crystal	symmetry	case	theory	remark	result
orthorhombic ZnGeAsP	I2$_1$2$_1$2$_1$	n-type conduction	r²SCAN+SOC	-	highest power factor over relaxation time (300 K) 20 ×10¹⁰ W/(m K² s); highest power factor over relaxation time (600 K) 64 ×10¹⁰ W/(m K² s); highest power factor over relaxation time (900 K) 110 ×10¹⁰ W/(m K² s)
tetragonal Zn$_2$CdBeTe$_4$	P$\bar{4}$m2	-	PET-OMat-S (machine-learned potential)	-	lowest optical phonon at the zone centre (negative if imaginary) 37.95 cm⁻¹; mean lattice thermal conductivity at 300 K 5.807 W/(m K); lattice thermal conductivity across the c axis at 300 K 6.648 W/(m K); lattice thermal conductivity along the c axis at 300 K 4.125 W/(m K); mean lattice thermal conductivity at 300 K with a single isotope of each element 5.988 W/(m K)
P$\bar{4}$m2 AlInP$_2$ (100) [zincblende (110)] covered by Fm$\bar{3}$m Fe$_3$Al (110)	-	-	r²SCAN+rVV10	this method failed a lab check: work of separation	work of separation 2.43 J/m²
trigonal MoTi$_5$	P$\bar{3}$m1	-	DFT-r2SCAN	-	computed band gap 0.0 eV